Simulation summary

When La3Rh2Ge7 (Cmmm) is calculated with DFT-r2SCAN, the distance to the convex hull is 66 meV atom⁻¹, the cohesive energy of the solid is 4.93 eV atom⁻¹, the density of states at the Fermi energy is 0.50 per eV per atom, the unrenormalised electronic heat capacity coefficient is 14.0 mJ/(mol K²) and the ρ is 7.42 g/cm^3. We ran DFT-r2SCAN on Ba7Pd2Ag2 (Imm2) and found that its distance to the convex hull is 65 meV atom⁻¹, its cohesive energy of the solid is 2.85 eV atom⁻¹, its density of states at the Fermi energy is 0.75 per eV per atom, its unrenormalised electronic heat capacity coefficient is 19.5 mJ/(mol K²) and its ρ is 5.25 g/cm^3. We ran r²SCAN+rVV10 on La2AlSb4 (P-4m2) and found that its distance to the convex hull is 31 meV atom⁻¹, its cohesive energy of the solid is 4.26 eV atom⁻¹, its density of states at the Fermi energy is 0.26 per eV per atom, its unrenormalised electronic heat capacity coefficient is 4.20 mJ/(mol K²), its ρ is 6.40 g/cm^3 and its energy of formation including the spin-orbit interaction is -0.920 eV atom⁻¹. When Rh2Ir3Cu (C2/c) is calculated with DFT-r2SCAN, the distance to the convex hull is 59 meV atom⁻¹, the cohesive energy of the solid is 5.99 eV atom⁻¹, the density of states at the Fermi energy is 1.16 per eV per atom, the unrenormalised electronic heat capacity coefficient is 16.38 mJ/(mol K²), the ρ is 17.05 g/cm^3 and the energy of formation including the spin-orbit interaction is 0.023 eV atom⁻¹. When MgRuIr2Ga4 (R-3m) is calculated with DFT-r2SCAN, the distance to the convex hull is 105 meV atom⁻¹, the cohesive energy of the solid is 4.60 eV atom⁻¹, the density of states at the Fermi energy is 0.26 per eV per atom, the unrenormalised electronic heat capacity coefficient is 4.96 mJ/(mol K²), the ρ is 11.51 g/cm^3 and the energy of formation including the spin-orbit interaction is -0.387 eV atom⁻¹. We ran DFT-r2SCAN on Mg14NiZn (Amm2) and found that its distance to the convex hull is 70 meV atom⁻¹, its cohesive energy of the solid is 1.86 eV atom⁻¹, its density of states at the Fermi energy is 0.32 per eV per atom, its unrenormalised electronic heat capacity coefficient is 12.2 mJ/(mol K²) and its ρ is 2.33 g/cm^3. We ran DFT-r2SCAN on Ca3Ni2In3 (C2/m) and found that its distance to the convex hull is 26 meV atom⁻¹, its cohesive energy of the solid is 3.26 eV atom⁻¹, its density of states at the Fermi energy is 0.45 per eV per atom, its unrenormalised electronic heat capacity coefficient is 8.48 mJ/(mol K²) and its ρ is 5.09 g/cm^3. When Mn4FeNi15 (P4/mmm) is calculated with DFT-r2SCAN, the distance to the convex hull is 0.0 meV atom⁻¹, the cohesive energy of the solid is 4.56 eV atom⁻¹, the density of states at the Fermi energy is 0.41 per eV per atom, the unrenormalised electronic heat capacity coefficient is 19.4 mJ/(mol K²) and the ρ is 8.64 g/cm^3. When Sc4SnSbN (Cmcm) is calculated with DFT-r2SCAN, the distance to the convex hull is 33 meV atom⁻¹, the cohesive energy of the solid is 5.04 eV atom⁻¹, the density of states at the Fermi energy is 0.46 per eV per atom, the unrenormalised electronic heat capacity coefficient is 7.63 mJ/(mol K²), the ρ is 5.08 g/cm^3 and the energy of formation including the spin-orbit interaction is -1.222 eV atom⁻¹. We ran DFT-r2SCAN on Y2Ir4AlSi3 (P-4m2) and found that its distance to the convex hull is 4 meV atom⁻¹, its cohesive energy of the solid is 6.57 eV atom⁻¹, its density of states at the Fermi energy is 0.58 per eV per atom, its unrenormalised electronic heat capacity coefficient is 13.7 mJ/(mol K²), its ρ is 10.46 g/cm^3 and its energy of formation including the spin-orbit interaction is -1.124 eV atom⁻¹. When MnRh6Sn (P4/mmm) is calculated with DFT-r2SCAN, the distance to the convex hull is 65 meV atom⁻¹, the cohesive energy of the solid is 5.13 eV atom⁻¹, the density of states at the Fermi energy is 0.85 per eV per atom, the unrenormalised electronic heat capacity coefficient is 16.08 mJ/(mol K²), the ρ is 11.42 g/cm^3 and the energy of formation including the spin-orbit interaction is -0.231 eV atom⁻¹. We ran DFT-r2SCAN on SrCuZn (C2/m) and found that its distance to the convex hull is 36 meV atom⁻¹, its cohesive energy of the solid is 2.52 eV atom⁻¹, its density of states at the Fermi energy is 0.58 per eV per atom, its unrenormalised electronic heat capacity coefficient is 4.11 mJ/(mol K²) and its ρ is 5.30 g/cm^3.